First-principles data

orthorhombic RuPd4IrSi3 (Amm2) / PBEsol / cell volume V (18 atoms) 250.1 Å³ / volume per atom 13.90 Å³
monoclinic Hg3PaCl6 (C2/m) / r2SCAN+rVV10 / conventional cell volume (20 atoms) 636.6 Å³ / volume per atom 31.83 Å³
trigonal Ni2H (P-3m1) / PBEsol / unit cell volume 22.75 Å³ / number of atoms in the cell 3
monoclinic SrCuBiS3 (P21/m) / SevenNet-l3i5 (machine-learned potential) / conventional cell volume 288.7 Å³ / number of formula units Z 2 / volume per atom 24.06 Å³
CsCl-type TiPd / PBE / unit cell volume 31.98 Å³ / number of formula units Z 1
trigonal TiSeTe (P-3m1) / rev-vdW-DF2 / unit cell volume (Z = 2) 147.8 Å³ / volume per atom 24.63 Å³
Li2InAlSe4 (I-4) / PBEsol / cell volume V (16 atoms) 389.0 Å³ / volume per atom 24.31 Å³
rutile magnesium fluoride / r2SCAN / unit cell volume 64.36 Å³ / number of atoms in the cell 6
Y3Zn2Al (P4/mmm) / r2SCAN+SOC / unit cell volume (Z = 1) 137.5 Å³
monoclinic TlSbP2S6 (P21) / PBEsol / volume of the conventional unit cell (20 atoms) 469.9 Å³
orthorhombic InB6P7 (Imm2) / MACE-MPA-0 (machine-learned potential) / volume of the conventional unit cell (28 atoms) 367.6 Å³
Ba3Pd2Cd2 (Immm) / PBEsol / volume of the unit cell 430.1 Å³ / number of formula units Z 2
triclinic PtCOCl2 (P-1) / r2SCAN+rVV10 / unit cell volume (10 atoms) 209.5 Å³ / volume per atom 20.95 Å³
hexagonal LiAcRuH6 (P-6m2) / r2SCAN / unit-cell volume 92.61 Å³ / number of atoms in the cell 9 / volume per atom 10.29 Å³
tetragonal samarium chromate(V) (SmCrO4) (I41/amd) / r2SCAN+U / conventional cell volume 333.1 Å³ / number of atoms in the cell 24
tetragonal MgCdSe2 (I-42d) / r2SCANh / cell volume V 438.2 Å³ / number of formula units Z 4